First-principles data

Q: What does a hydrogen-like model (on r2SCAN's band mass) give for Na incorporated on the Mg sublattice in Mg2ZnAs2 in P3m1 (remark: a hydrogen-like estimate)?
A: The defect's acceptor level, above the valence-band top is 0.01 eV and the defect's deepest level, from the nearer band edge is 0.01 eV.

Q: What does r2SCAN, against HSE06's band edges give for N incorporated on the S sublattice in ordered Mg0.25Cd0.25Zn0.5S in P-4m2?
A: The defect's acceptor level, above the valence-band top is 0.76 eV and the defect's deepest level, from the nearer band edge is 0.76 eV.

Task: estimate the r2SCAN+rVV10, against HSE06's band edges result for As incorporated on the Se sublattice in wurtzite BeSe.
Answer: defect's acceptor level, above the valence-band top 0.98 eV, defect's deepest level, from the nearer band edge 0.98 eV, peak energy of the acceptor's emission 2.73 eV and defect's classical barrier to capture 4.84 eV

Q: What does r2SCAN, against HSE06's band edges give for P on S's site in CdZn4Se4S in Imm2?
A: The defect's acceptor level, above the valence-band top is 0.68 eV and the defect's deepest level, from the nearer band edge is 0.68 eV.

Task: estimate the r2SCAN, against HSE06's band edges result for Ni incorporated on the Ga sublattice in ordered AgGaSe1.5S0.5 in C2.
Answer: defect's acceptor level, above the valence-band top 0.84 eV, defect's deepest level, from the nearer band edge 0.81 eV, peak of the defect's emission 0.65 eV and defect's classical barrier to capture 0.58 eV

Task: estimate the a hydrogen-like model (on r2SCAN's band mass) result for Mg incorporated on the Al sublattice in Na3Ca3AlP4 in P63mc (remark: a hydrogen-like estimate).
Answer: defect's acceptor level, above the valence-band top 0.04 eV and defect's deepest level, from the nearer band edge 0.04 eV

Task: estimate the r2SCAN, against HSE06's band edges result for K on Cd's site in Cd3BeO4 in Pmn21.
Answer: defect's acceptor level, above the valence-band top 0.77 eV and defect's deepest level, from the nearer band edge 0.77 eV